| Compound | Space group | Case | Functional | Median free path (heat carriers) [nm] | Median speed (heat carriers) [km/s] | Median lifetime (heat carriers) [ps] |
|---|---|---|---|---|---|---|
| MgSr3Si2O8 | C2/c | at T = 300 K | r2SCAN meta-GGA | 4.1 | 2.5 | 1.8 |
| BaMnB2O6 | R-3 | at T = 600 K | r²SCAN+U | 12 | 3.2 | 4.6 |
| AuScS2 | R-3m | at 300 K | r2SCAN meta-GGA | 28 | 2.2 | 20 |
| Sr3ZnON2 | P4/mmm | at 600 K | r2SCAN meta-GGA | 10 | 2.6 | 3.9 |
| SnZnSbAs | R3m | at T = 600 K | r²SCAN+rVV10 | 52 | 1.9 | 32 |
| Al2Ca3N4 | Pnna | at T = 600 K | r2SCAN meta-GGA | 4.1 | 3.7 | 1.2 |
| Sc2Pt2O7 | Fd-3m | at T = 600 K | r2SCAN meta-GGA | 72 | 3.7 | 14 |
| GaTaO4 | Cmmm | at 600 K | r2SCAN meta-GGA | 9.2 | 3.7 | 2.3 |